Calculated properties

Compound  Space group  Theory  Remark  Result
tin zinc oxide (SnZnO2)  Pm  MACE-MPA-0+D3(BJ) (machine-learned potential)  -  conventional cell volume 173.7 Å³; number of formula units Z 3
Sc5Sn3 intermetallic  P6_3/mcm  B3LYP  -  conventional cell volume (16 atoms) 381.8 Å³; volume per atom 23.86 Å³
potassium copper antimonide (K5CuSb2)  R-3m  DFT (r2SCAN)  -  conventional cell volume (hexagonal axes) 858.8 Å³; number of atoms in the cell 24
niobium germanide (Nb3Ge)  Cmcm  DFT (r2SCAN)  -  conventional cell volume (16 atoms) 273.7 Å³
lithium gold sulfide (LiAu3S2)  Ibam  r²SCAN+rVV10  -  conventional cell volume (Z = 4) 499.0 Å³
Ag2PbGeCl6  R3  MACE-MPA-0 (machine-learned potential)  -  conventional cell volume (hexagonal axes) 868.3 Å³; number of atoms in the cell 30
calcium holmium gallium oxide (CaHoGaO4)  Pnma  DFT (r2SCAN)  -  conventional cell volume 389.2 Å³; number of formula units Z 4
iron zirconium tantalum oxide (FeZrTaO6)  P4_2nm  r²SCAN+U  -  conventional cell volume (Z = 2) 211.0 Å³
Sc5SbS4  Immm  r²SCAN+rVV10  -  conventional cell volume (20 atoms) 381.2 Å³
Ru7Pt intermetallic  P-6m2  GFN1-xTB (tight binding)  -  conventional cell volume 117.4 Å³; number of atoms in the cell 8
strontium gallium aluminum silicide (Sr2Ga3Al4Si)  P-4m2  DFT (r2SCAN)  -  conventional cell volume (10 atoms) 210.9 Å³
indium gallium nitride (InGaN2)  Cm  GFN1-xTB (tight binding)  -  conventional cell volume 238.9 Å³; number of atoms in the cell 16
o-Ni4B3  -  DFT (r2SCAN)  -  conventional cell volume (28 atoms) 229.9 Å³
NaMgSb  P4/nmm  DFT (PBE)  -  conventional cell volume 167.3 Å³; number of formula units Z 2
C3Cl6  P-1  rVV10  -  conventional cell volume 382.6 Å³; number of atoms in the cell 18
C12H8CdN2O3S2  P-1  r²SCAN+rVV10  -  conventional cell volume 591.9 Å³; number of formula units Z 2
zinc blende AlP  F-43m  DFT (PBEsol)  -  conventional cell volume (8 atoms) 163.8 Å³
VCo3Ni2  C2/m  DFT (PBEsol)  doubtful  conventional cell volume (12 atoms) 126.3 Å³
lead niobium gallium antimonide (PbNb2GaSb2)  P-4m2  rev-vdW-DF2  -  conventional cell volume (6 atoms) 130.7 Å³
holmium yttrium titanium oxide (HoY3Ti4O14)  C2/c  DFT (r2SCAN)  -  conventional cell volume 1025 Å³; number of atoms in the cell 88
Hf6CoIn2 intermetallic  P-62m  DFT (r2SCAN)  -  conventional cell volume 186.8 Å³; number of atoms in the cell 9
calcium lead titanium oxide (CaPbTi2O6)  Pmm2  WC  -  conventional cell volume (10 atoms) 126.3 Å³; volume per atom 12.63 Å³
Pb2SeTe  Pm  DFT (r2SCAN)  -  conventional cell volume (12 atoms) 387.8 Å³; volume per atom 32.32 Å³
MnCo2PtNi4  P4/mmm  DFT (r2SCAN)  -  conventional cell volume (8 atoms) 93.31 Å³; volume per atom 11.66 Å³